Simulation summary

| Compound | Symmetry | Case | Theory | Remark | Result | observed |
|---|---|---|---|---|---|---|
| In₂O₃ | No. 60 | substitutional C impurity at the O site (C_O), Wyckoff 8d, x = 0.15, y = 0.39, z = 0.4 | DD-RSH-CAM | further charges may be stable | E(4+/3+) - E_VBM 3.14 eV; E_CBM - E(4+/3+) 0.22 eV; E(3+/2+) - E_VBM 3.24 eV; E_CBM - E(3+/2+) 0.12 eV; E(2+/1+) - E_VBM 3.31 eV; E_CBM - E(2+/1+) 0.06 eV | - |
| Al₂Si₂O₇ | No. 15 | Si self-interstitial (Siᵢ) | DD-RSH-CAM | - | E(4+/2+) - E_VBM 4.51 eV; E_CBM - E(4+/2+) 5.19 eV; E(2+/0) - E_VBM 6.32 eV; E_CBM - E(2+/0) 3.37 eV; E(0/1-) - E_VBM 6.93 eV; E_CBM - E(0/1-) 2.76 eV | - |
| wurtzite InP | - | substitutional Mg impurity at the In site (Mg_In) | r2SCAN+rVV10 with HSE06 band edges | - | E(0/1-) - E_VBM 0.06 eV; E_CBM - E(0/1-) 1.42 eV | InP (F-43m): defect level above the valence band = 41 meV (for Mg, acceptor) |
| YCuSe2 | P2/m | Y vacancy, site 1a at 0 0 0 | r2SCAN with HSE06 band edges | - | E(0/1-) - E_VBM 0.03 eV; E_CBM - E(0/1-) 1.58 eV; E(1-/2-) - E_VBM 0.23 eV; E_CBM - E(1-/2-) 1.38 eV; E(2-/3-) - E_VBM 0.41 eV; E_CBM - E(2-/3-) 1.20 eV | - |
| Sr2MgUO6 | P21/c | Nb on U's site | r2SCAN with HSE06 band edges | - | E(0/1-) - E_VBM 1.05 eV; E_CBM - E(0/1-) 2.98 eV | - |
| melt-quenched amorphous Al₀.₄₂₈₆O₀.₄₂₈₆N₀.₁₄₂₉ | - | substitutional Si impurity at the Al site (Si_Al), arithmetic mean over sites | hybrid DFT (HSE06) | this method failed its lab check in oxides; a learned potential made the glass | E(1+/0) - E_VBM 4.48 eV; E_CBM - E(1+/0) 0.09 eV; E(0/1-) - E_VBM 3.57 eV; E_CBM - E(0/1-) 1.00 eV; E(1+/1-) - E_VBM 4.03 eV; E_CBM - E(1+/1-) 0.54 eV | - |
| β-GeS2 | P21/c | As on Ge's site, site 4e at 0.34 0.5 0.7 | DD-RSH-CAM | - | E(1+/0) - E_VBM 2.43 eV; E_CBM - E(1+/0) 1.96 eV; E(0/1-) - E_VBM 2.90 eV; E_CBM - E(0/1-) 1.49 eV | - |
| 4H-SiC | - | substitutional P impurity at the C site paired with a substitutional Cl impurity at the C site (P_C–Cl_C) | hybrid DFT (HSE06) | Cl_C–P_C(+4) may not be converged | E(4+/3+) - E_VBM 1.32 eV; E_CBM - E(4+/3+) 1.82 eV | - |
| Rb2YScTe4 | P2/m | Mg on Sc's site | r2SCAN+rVV10 with HSE06 band edges | - | E(0/1-) - E_VBM 0.04 eV; E_CBM - E(0/1-) 1.72 eV | - |
| chalcopyrite ZnSiSb₂ | - | substitutional C impurity at the Sb site (C_Sb) | r2SCAN+rVV10 with HSE06 band edges | - | E(0/1-) - E_VBM 0.01 eV; E_CBM - E(0/1-) 1.16 eV | - |
| Rb₂MoO₂F₄ | No. 40 | vacant O site (Va_O) | r2SCAN with HSE06 band edges | further charges may be stable | E(2+/1+) - E_VBM 1.52 eV; E_CBM - E(2+/1+) 3.59 eV; E(1+/0) - E_VBM 4.67 eV | - |
| Ca₂PdO₄ | No. 55 | substitutional Cl impurity at the O site (Cl_O), 4g site at (0.21, 0.05, 0) | hybrid DFT (HSE06) | - | E(1+/0) - E_VBM 1.33 eV; E_CBM - E(1+/0) 1.11 eV | - |
| ordered Hf₀.₅Zr₀.₅O₂ | No. 115 | substitutional N impurity at the O site (N_O), 2g site at (0, 0.5, 0.7) | r2SCAN with HSE06 band edges | further charges may be stable | E(3+/1+) - E_VBM 1.86 eV; E_CBM - E(3+/1+) 4.09 eV; E(1+/1-) - E_VBM 2.29 eV; E_CBM - E(1+/1-) 3.67 eV | - |
| BaGe₄O₉ | No. 150 | substitutional Sb impurity at the Ge site (Sb_Ge), 6g site at (0.15, 0.66, 0.59) | r2SCAN with HSE06 band edges | The perfect crystal gains by a distortion that a defect or a carrier set off in another calculation, so it is probably unstable at 0 K, and these numbers are for the undistorted form | E(1+/1-) - E_VBM 3.74 eV; E_CBM - E(1+/1-) 1.46 eV | - |
| orthorhombic Sc₂W₃O₁₂ | - | H interstitial defect (Hᵢ) | DD-RSH-CAM | - | E(1+/0) - E_VBM 5.80 eV; E_CBM - E(1+/0) 2.46 eV; E(0/1-) - E_VBM 6.63 eV; E_CBM - E(0/1-) 1.62 eV | - |
| 2H-WS₂ | No. 194 | substitutional Si impurity at the W site (Si_W) | r2SCAN+rVV10 with HSE06 band edges | - | E(1-/2-) - E_VBM 0.88 eV; E_CBM - E(1-/2-) 0.70 eV | - |
| celsian-type BaAl₂Ge₂O₈ | - | H interstitial defect (Hᵢ) | hybrid DFT (HSE06) | - | E(1+/1-) - E_VBM 4.36 eV; E_CBM - E(1+/1-) 1.57 eV | - |
| wurtzite BeO | P63mc | B on Be's site next to Li on Be's site | PBE0 | some electrons of B_Be–Li_Be(-4) may be the host's own; B_Be–Li_Be(-4) may not be converged; B_Be–Li_Be(-6) can rearrange into a lower defect; some electrons of B_Be–Li_Be(-6) may be the host's own; B_Be–Li_Be(-6) may not be converged | E(4-/6-) - E_VBM 9.79 eV | - |
| olivine-type Ca₂SiS₄ | - | substitutional P impurity at the Si site (P_Si) | r2SCAN with HSE06 band edges | - | E(1+/1-) - E_VBM 2.61 eV; E_CBM - E(1+/1-) 1.64 eV; E(1-/2-) - E_VBM 4.13 eV; E_CBM - E(1-/2-) 0.12 eV; E(2-/3-) - E_VBM 4.18 eV; E_CBM - E(2-/3-) 0.07 eV | - |
| cubic ZnIn2S4 | Fd-3m | N on S's site | r2SCAN with HSE06 band edges | - | E(3+/2+) - E_VBM 0.70 eV; E_CBM - E(3+/2+) 1.66 eV | - |
| MgO | No. 225 | substitutional Li impurity at the Mg site paired with a substitutional Li impurity at the Mg site (Li_Mg–Li_Mg) | DFT (r2SCAN) | - | E(0/1-) - E_VBM 0.19 eV; E(1-/2-) - E_VBM 0.59 eV | - |
| AuOF | No. 148 | antisite F on the O sublattice (F_O) | hybrid DFT (HSE06) | - | E(1+/0) - E_VBM 2.00 eV; E_CBM - E(1+/0) 1.23 eV; E(0/1-) - E_VBM 3.21 eV; E_CBM - E(0/1-) 0.02 eV | - |
| chalcopyrite-type ZnGeP₂ | - | H interstitial defect (Hᵢ) | DD-RSH-CAM | - | E(1+/1-) - E_VBM 1.38 eV; E_CBM - E(1+/1-) 0.53 eV | - |
| K2NiF4-type Ca₂GeO₄ | - | H interstitial defect (Hᵢ) | r2SCAN with HSE06 band edges | - | E(1+/1-) - E_VBM 3.47 eV; E_CBM - E(1+/1-) 1.61 eV | - |